crystal, space group, method, result
La2Co3Sn5, Ibam, DFT-r2SCAN, distance between the nearest cobalt and tin atoms 2.49 Å; distance between the nearest lanthanum and tin atoms 3.18 Å
Ba(OH)2·3H2O, Pnma, r²SCAN+rVV10, distance between the nearest oxygen and hydrogen atoms 0.97 Å; distance between the nearest barium and oxygen atoms 2.70 Å